Simulation summary

Calculations on a substitutional carbon impurity at the nitrogen site (C_{N}) in calcium diazide (Ca(N3)2) (#70) (on the 16g position, fractional coordinates 0.12, 0.12, 0.5) with HSE (remark: further charges may be stable) yield a (1-/0) level relative to the valence band maximum of 1.64 eV and a (1-/0) level's depth below the conduction band minimum of 3.13 eV.
Calculations on a substitutional antimony impurity at the tellurium site (Sb_{Te}) in rock-salt strontium monotelluride with DD-RSH-CAM (remark: further charges may be stable) yield a (1+/3+) level relative to the valence band maximum of 0.15 eV, a (1+/3+) level's depth below the conduction band minimum of 2.76 eV, a (0/1+) level relative to the valence band maximum of 0.36 eV, a (0/1+) level's depth below the conduction band minimum of 2.55 eV, a (1-/0) level relative to the valence band maximum of 1.02 eV and a (1-/0) level's depth below the conduction band minimum of 1.89 eV.
Calculations on the aluminum-germanium pair (Al_{Si}–Ge_{Si}) in beta-trisilicon tetranitride (#176) with r²SCAN (remark: Al_Si–Ge_Si(-3) has rearranged away from the named sites; some electrons of Al_Si–Ge_Si(-3) may be the host's own) yield a (3-/1-) level relative to the valence band maximum of 4.34 eV.
With r2SCAN with HSE06 band edges, we obtain for a substitutional sulfur impurity at the nitrogen site (S_{N}) in Sr3Co(CN)3 (#176) (remark: further charges may be stable) a (1-/1+) level relative to the valence band maximum of 0.58 eV, a (1-/1+) level's depth below the conduction band minimum of 1.10 eV, a (2-/1-) level relative to the valence band maximum of 1.15 eV and a (2-/1-) level's depth below the conduction band minimum of 0.54 eV.
Calculations on Br on S's site in NbS3 (P21/c) (site 4e at 0.13 0.07 0.92) with HSE yield a (0/1+) level relative to the valence band maximum of 0.17 eV, a (0/1+) level's depth below the conduction band minimum of 0.93 eV, a (1-/0) level relative to the valence band maximum of 0.61 eV and a (1-/0) level's depth below the conduction band minimum of 0.49 eV.
With r²SCAN, we obtain for Ca on Hf's site next to Ti on Hf's site in monoclinic HfO2 (P21/c) a (3-/2-) level relative to the valence band maximum of 3.93 eV.
Calculations on the silicon-vacancy pair (Si_{Zr}–V_{O}) in monoclinic zirconium oxide (#14) with PBE0 yield a (0/2+) level relative to the valence band maximum of 4.42 eV, a (1-/0) level relative to the valence band maximum of 4.91 eV and a (2-/1-) level relative to the valence band maximum of 5.41 eV.
Calculations on gallium on the arsenic site (Ga_{As}) in Ga2Al2As2O9 (#55) with r2SCAN with HSE06 band edges (remark: further charges may be stable) yield a (1-/0) level relative to the valence band maximum of 3.23 eV, a (1-/0) level's depth below the conduction band minimum of 1.77 eV, a (2-/1-) level relative to the valence band maximum of 4.14 eV and a (2-/1-) level's depth below the conduction band minimum of 0.86 eV.
Calculations on a nitrogen-site vacancy (V_{N}) in spinel tin(IV) nitride with DD-RSH-CAM yield a (2+/3+) level relative to the valence band maximum of 0.80 eV, a (2+/3+) level's depth below the conduction band minimum of 0.86 eV, a (1+/2+) level relative to the valence band maximum of 0.86 eV, a (1+/2+) level's depth below the conduction band minimum of 0.80 eV, a (0/1+) level relative to the valence band maximum of 1.66 eV and a (0/1+) level's depth below the conduction band minimum of 0.00 eV.
With HSE, we obtain for an interstitial hydrogen atom (H_{i}) in tellurium (Te) (#148) a (1-/1+) level relative to the valence band maximum of 0.56 eV and a (1-/1+) level's depth below the conduction band minimum of 0.33 eV.
With HSE, we obtain for a substitutional tin impurity at the bismuth site (Sn_{Bi}) in BaBi2O6 (#162) a (1-/0) level relative to the valence band maximum of 1.18 eV and a (1-/0) level's depth below the conduction band minimum of 1.64 eV.
Calculations on the nitrogen-vacancy pair (N_{O}–V_{Y}) in cubic yttrium(III) oxide with PBE0 yield a (2+/4+) level relative to the valence band maximum of 1.24 eV, a (1+/2+) level relative to the valence band maximum of 2.59 eV, a (0/1+) level relative to the valence band maximum of 2.82 eV and a (3-/0) level relative to the valence band maximum of 3.64 eV.